{"formula": "Li₂La₂Ge₃", "sg": "Cmcm", "xc": "r2SCAN", "field gradient Vzz (Li) [×10²¹ V/m²]": -0.06, "field gradient's asymmetry (Li)": 0.73, "quadrupole coupling size (Li) [MHz]": 0.061, "highest NQR line (Li) [MHz]": 0.033}
{"formula": "CdBr2", "sg": "R-3m", "case": "at 300 K", "xc": "r²SCAN+rVV10", "lattice thermal conductivity (a) [W/(m K)]": 2.3, "lattice thermal conductivity (b) [W/(m K)]": 2.3, "lattice thermal conductivity (c) [W/(m K)]": 0.61}
{"formula": "Ti₃Cu₄", "sg": "I4/mmm", "case": "(001) plane strained biaxially by +1.2%", "xc": "r2SCAN", "strain normal to the (001) plane [%]": -1.077}
{"formula": "(112̄0) Ta₃Ru₄Al surface", "sg": "R3̄m", "case": "8.7 Å thick film", "xc": "PBEsol", "surface energy [J/m²]": 2.5}
{"formula": "HfRhP", "sg": "Pnma", "case": "(001) plane strained biaxially by +3%", "xc": "r²SCAN+SOC", "volume [Å³ per atom]": 16}
{"formula": "Sr₃As₄", "sg": "Fdd2", "xc": "r²SCAN+rVV10 and r²SCAN", "strongest Raman line [cm-1]": 188, "strongest Raman line percent of area": 26, "strongest Raman line efficiency [×10⁻⁹ per cm per sr]": 15000, "total Raman efficiency [×10⁻⁹ per cm per sr]": 56000, "mean electronic permittivity": 9.70}
{"formula": "MgVCl₄", "sg": "P2/m", "xc": "r²SCAN + SOC", "orbital moments (spins along a, V) [μB]": -0.022}
{"formula": "CsRbBr₂", "sg": "P4/mmm", "xc": "BLYP", "calculated band gap [eV]": 4.3}
{"formula": "CaCu₂F₈", "sg": "I422", "xc": "r2SCAN", "energy above hull [meV/atom]": 75, "cohesive energy [eV/atom]": 3.83, "density [g/cm³]": 3.66}
{"formula": "Ni₃C", "sg": "R3̄c", "measured": "Ni3C (hexagonal, R-3c): formation enthalpy = 36 kJ/mol (298 K)", "xc": "r²SCAN+rVV10", "remark": "doubtful: it includes the strain energy of another functional's geometry", "formation energy [eV per atom]": 0.0}
{"formula": "MgZnTi2O6", "sg": "R3", "xc": "r2SCAN", "volume [Å³ per atom]": 10}
{"formula": "Sc₆TiIn₅", "sg": "Cmmm", "xc": "r2SCAN", "formation energy [eV per atom]": -0.5}
{"formula": "β-LaYbS₃", "xc": "r2SCAN", "elastic constant (C44) [GPa]": 30.2, "elastic constant (C55) [GPa]": 30.7, "elastic constant (C66) [GPa]": 37.9}
{"formula": "Ru5GaAl4", "sg": "P4/mmm", "xc": "r2SCAN", "formation energy [eV per atom]": -0.6}
{"formula": "Dy₃Os", "sg": "Pnma", "xc": "r2SCAN", "reflectance (450 nm) [%]": 53, "reflectance (550 nm) [%]": 53, "reflectance (633 nm) [%]": 52, "reflectance (650 nm) [%]": 52}
{"formula": "Ta₃MoGa₂C₂", "sg": "P3m1", "xc": "r2SCAN", "mean Bader charge (Ta) [e]": 1.35, "mean Bader charge (Mo) [e]": 0.88, "mean Bader charge (Ga) [e]": -0.58, "mean Bader charge (C) [e]": -1.88}